crystal  space group  method  result
Ti6RhCu  Pmmm  DFT (PBEsol)  volume of the unit cell (8 atoms) 122.6 Å³
W2Mo2Ge3Si5  P4mm  HSEsol  volume of the unit cell 163.9 Å³; number of atoms in the cell 12; volume per atom 13.65 Å³
HfTe5  Cmcm  r2SCAN+rVV10  volume of the unit cell 807.2 Å³; number of atoms in the cell 24
Li2Ti3Sb3  P63/mcm, No. 193  DFT (r2SCAN)  volume of the unit cell 305.0 Å³; number of atoms in the cell 16
Rb2PoTe3O12  R-3m, No. 166  DFT (r2SCAN)  volume of the unit cell (hexagonal axes, 54 atoms) 852.1 Å³
Mg7Sn  I4/mmm, No. 139  DFT (PBEsol)  volume of the unit cell 358.6 Å³; number of atoms in the cell 16
Yb4As2O  I4/mmm, No. 139  DFT (PBEsol)  volume of the unit cell 293.9 Å³; number of formula units Z 2
NaHoCdCl6  P-31c, No. 163  r2SCAN+rVV10  volume of the unit cell 466.9 Å³; number of atoms in the cell 18
Fe3Ni  Cmmm  DFT (r2SCAN)  volume of the unit cell 91.92 Å³; number of formula units Z 2
Ti2N2O  Cmc21, No. 36  DFT (LDA)  volume of the unit cell (Z = 4) 317.7 Å³
NaSr3GeSe3  I-43m, No. 217  r2SCANh  volume of the unit cell 1907 Å³; number of atoms in the cell 64; volume per atom 29.80 Å³
Si4Ge3C  P-43m, No. 215  DFT (r2SCAN)  volume of the unit cell (Z = 1) 144.1 Å³
LiV2ReO9  P3m1  DFT (r2SCAN)  volume of the unit cell (13 atoms) 250.0 Å³
LiMoS2  P-1  DFT (r2SCAN)  volume of the unit cell (Z = 4) 246.7 Å³; volume per atom 15.42 Å³
Y2Co2Se5  P42/nmc  r2SCAN+rVV10  volume of the unit cell 419.8 Å³; number of formula units Z 2; volume per atom 23.32 Å³
TaAg2Al2Ge  I4/mmm, No. 139  HISS+SOC  volume of the unit cell 407.5 Å³; number of atoms in the cell 24